Calculated properties

At the r2SCAN + SOC level, orthorhombic BiAgK2 in Cmcm (remark: The undoped crystal's own electrons and holes change the coefficient by 10 μV/K or more up to 10¹⁸ per cm³ at 900 K, and the second set's often at heavier doping and lower temperature too. Those values hang on the gap, and on giving electrons and holes the same relaxation time. r2SCAN usually makes a gap too narrow. HSE06 gives these bands a gap of 1.12 eV) shows a undoped Seebeck coefficient (a, 600 K) of -734 μV/K, a undoped Seebeck coefficient (a, 900 K) of -524 μV/K, a undoped Seebeck coefficient (b, 600 K) of -299 μV/K, a undoped Seebeck coefficient (b, 900 K) of -207 μV/K, a undoped Seebeck coefficient (c, 600 K) of -664 μV/K and a undoped Seebeck coefficient (c, 900 K) of -492 μV/K.
At the r2SCAN+D4 level, a neutral gallium vacancy defect (site 1 of 2) in monoclinic Al2Ga2InP5 in Cm (vs. pure elements, 30 atoms/cell) (remark: doubtful: it includes the strain energy of another functional's geometry) shows a formation energy of 5.25 eV.
According to r2SCAN+rVV10 shifted to the HSE06 gap, orthorhombic AlCs3Sb2 in Ibam has a refractive index at long wavelengths of 2.66, an electronic permittivity of 7.05, a refractive index at 589 nm of 3.05, a birefringence at long wavelengths of 0.216, a birefringence at 589 nm of 0.402 and an onset of direct absorption at 1 per μm of 1.57 eV.
At the DFT-r2SCAN level, Hg4ZnS3Se2 in R3m shows a density of 7.163 g/cm³, a mean distance to the nearest neighbour of 2.512 Å, a lattice constant a of 4.181 Å, a lattice constant c of 51.54 Å and a mean distance from the Hg site to its 4 nearest neighbours of 2.592 Å.
At the DFT-r2SCAN level, La4MgIn3 in I4/mmm shows a bulk modulus of 47 GPa.
At the r2SCAN+rVV10 with HSE06 band edges level, interstitial tellurium in tetragonal Ga2TeS2 in I4_1md (Δμ at the growth limit of lowest defect ΔHf) (remark: further charges may be stable) shows a formation energy with Fermi level at valence band top (charge +4) of 1.49 eV, a formation energy with Fermi level at valence band top (charge +3) of 0.75 eV, a formation energy with Fermi level at valence band top (charge +2) of 0.58 eV, a formation energy with Fermi level at valence band top (charge 0) of 1.53 eV, a formation energy with Fermi level at valence band top (charge -1) of 4.20 eV and a formation energy with Fermi level at valence band top (charge -2) of 6.92 eV.
At the a photodiode's simulation (drift-diffusion, with HSE06's gap and AMSET on r2SCAN's bands) level, tetragonal BeZn3S4 in I-42m (wavelength: 355, thickness: 2000, diameter: 50, bias: 3, gap: HSE06, bands: semilocal) (remark: for evenly absorbed light, since the calculation absorbs none) shows a photodiode bandwidth of 3.59 GHz and a saturation current density of 522.6 A/cm².
At the DFT-r2SCAN level, a random substitutional alloy of Fe0.5Pb0.5Pt3 in Pm-3m shows a mean nearest neighbour distances (Fe–Pt) of 2.77 Å and a mean nearest neighbour distances (Pb–Pt) of 2.88 Å.
According to DFT-HSE06, P4O7Se in P-1 has a calculated least direct gap of 4.68 eV and a calculated band gap with spin-orbit coupling of 4.54 eV.
At the r2SCAN+U level, tetragonal FeBa2Ge2O7 in P-42_1m (for T = 300 K) shows a lattice thermal conductivity within one 100 nm grain (a) of 1.2 W/(m K), a lattice thermal conductivity within one 100 nm grain (b) of 1.2 W/(m K) and a lattice thermal conductivity within one 100 nm grain (c) of 0.94 W/(m K).
At the DFT-r2SCAN level, rhombohedral Cu4ZrMg3 in R-3m shows an interband ε2 (0.5 eV) of 82, an interband ε2 (0.75 eV) of 63, an interband ε2 (1 eV) of 47, an interband ε2 (1.25 eV) of 32, an interband ε2 (1.5 eV) of 21 and an interband ε2 (2 eV) of 14.
At the r2SCAN+rVV10 level, trigonal TiAgKBr6 in P-31c shows an energy above hull of 57 meV/atom, a cohesive energy of 3.23 eV/atom and a density of 3.94 g/cm³.
According to r2SCAN+rVV10, amorphous ITZO (In:Sn:Zn = 72:22:6) (remark: a learned potential made the glass; this method failed its lab check; its conductivities tend to be low) has a Allen-Feldman thermal conductivity (100 K) of 0.439 W/(m K), a Allen-Feldman thermal conductivity (150 K) of 0.576 W/(m K), a Allen-Feldman thermal conductivity (200 K) of 0.671 W/(m K), a Allen-Feldman thermal conductivity (250 K) of 0.735 W/(m K), a Allen-Feldman thermal conductivity (400 K) of 0.833 W/(m K) and a Allen-Feldman thermal conductivity (500 K) of 0.862 W/(m K).
According to r2SCAN+rVV10, a (110)-oriented orthorhombic Sb6O13 surface in Imm2 has a surface ionization energy of 7.04 eV.
At the r2SCAN with HSE06 band edges level, an interstitial argon atom in tetragonal zirconium oxide (Δμ at the growth limit of lowest defect ΔHf) (remark: further charges may be stable) shows a formation energy with Fermi level at valence band top (charge +4) of 0.11 eV, a formation energy with Fermi level at valence band top (charge +3) of 2.22 eV, a formation energy with Fermi level at valence band top (charge +2) of 3.29 eV, a formation energy with Fermi level at valence band top (charge +1) of 6.20 eV, a formation energy with Fermi level at valence band top (charge 0) of 7.51 eV and a formation energy with Fermi level at valence band top (charge -1) of 12.67 eV.
According to DFT-HSE06, orthorhombic SrO2 (strontium peroxide) in Immm has a calculated band gap of 4.25 eV.
At the DFT-PBEsol level, tetragonal ZnPt2Cu in I-4m2 shows a bulk modulus of 209 GPa.
At the r2SCAN with HSE06 band edges level, a barium substitutional on rubidium in monoclinic Ag3RbS2 in C2/m (Δμ at the growth limit of lowest defect ΔHf) shows a formation energy with Fermi level at valence band top (charge +1) of -0.06 eV and a formation energy with Fermi level at valence band top (charge 0) of 1.06 eV.
At the r2SCAN+rVV10 level, CsLuCdTe3 in Cmcm shows a calculated least direct gap of 1.87 eV.
At the DFT-r2SCAN level, orthorhombic ScTaO4 (scandium tantalate) in Pnc2 shows a strongest infrared line of 283 cm-1, a strongest infrared line's intensity of 1222 km/mol, a total infrared intensity of 8501 km/mol and a highest polar longitudinal frequency of 812 cm-1.
At the DFT-r2SCAN level, hexagonal PtCaSb in P-6m2 shows a volume of 24.1 Å³ per atom.
According to DFT-r2SCAN, MnCu3 in Pm-3m has a nearest neighbours (Mn–Cu) of 2.60 Å.
According to optPBE-vdW, tetragonal Cu2Ni in I4/mmm has a density of states within about 0.2 eV of the Fermi level of 0.689 states/eV per atom and a mean Fermi velocity of 4.337 10⁵ m/s.
According to r2SCAN+rVV10, rhombohedral Bi2ZrCa in R-3m has a permittivity at 633 nm (ε1) of 5.3 and a permittivity at 633 nm (ε2) of 7.9.
According to r2SCAN+rVV10, Li3Y4MgSn4Bi4 in P-4m2 has a net magnetic moment of 0.00 μB per atom.
At the r2SCAN+rVV10 with HSE06 band edges level, an yttrium substitutional on antimony in orthorhombic antimony(III) selenide in Pnma (growth environment most conducive to this defect, lattice site 4c (0.03, 0.25, 0.17)) (remark: further charges may be stable) shows a formation energy with Fermi level at valence band top (charge +2) of -0.26 eV, a formation energy with Fermi level at valence band top (charge +1) of 0.25 eV and a formation energy with Fermi level at valence band top (charge 0) of 0.22 eV.
According to DFT-r2SCAN, WC-type NbN in P-6m2 (element: H) has a calculated band gap once filled with H of 0.00 eV.
According to MS1, Cd substituting for Ni in O1-NiO2 in P-3m1 (11.1% Cd) has a net spin moment of the cell of 2 μB and a largest spin moment on one atom of 0.274 μB.
At the DFT-PBEsol level, monoclinic Ca4SrBaP4 in C2/m (remark: doubtful: it relaxed to a cell whose proportions differ from the given one's by over 8%) shows a volume of 28.9 Å³ per atom.
According to DFT-HSE06, trigonal PdKCsCl6 in P312 has a calculated least direct gap of 2.92 eV and a calculated band gap with spin-orbit coupling of 2.89 eV.
At the MACE-MPA-0+D3(BJ) (machine-learned potential) level, Sc3GaAl4N8 in Cm (-1% biaxial strain in the (010) plane) shows a volume of 11.7 Å³ per atom.
According to r2SCAN+rVV10, monoclinic Bi2Sn4Ba in C2/m has a permittivity at 633 nm (ε1) of -16 and a permittivity at 633 nm (ε2) of 31.